First-principles data

ZrV2O5 [Cmcm] by PET-OMat, harmonic, on a structure that the potential relaxed and DFT didn't => first phononic band gap edge ratio from a machine-learned interatomic potential (upper/lower, 1 when there is no gap) 1, zero-point energy from a machine-learned potential 66.0 meV/atom, vibrational entropy at 298 K from a machine-learning potential 144.0 J/(mol K)
Ag2BaSb2 [I4/mmm, #139] by r²SCAN+rVV10 => energy above hull (E_hull) 31 meV/atom, cohesive energy per atom 3.38 eV atom⁻¹, total density of states (TDOS) at EF 0.36 per eV per atom, bare electronic specific heat coefficient γ 4.25 mJ/(mol K²), calculated density 7.28 g/cc, formation energy per atom including spin-orbit coupling -0.552 eV atom⁻¹
InZn5Ag6 [Cmmm, #65] by r2SCAN => energy above hull (E_hull) 38 meV/atom, cohesive energy per atom 2.26 eV atom⁻¹, total density of states (TDOS) at EF 0.23 per eV per atom, bare electronic specific heat coefficient γ 6.5 mJ/(mol K²), calculated density 9.27 g/cc
Rh3CuO6 [Cmmm, #65] by r²SCAN+U => energy above hull (E_hull) 71 meV/atom, total density of states (TDOS) at EF 0.43 per eV per atom, bare electronic specific heat coefficient γ 10.1 mJ/(mol K²), calculated density 7.15 g/cc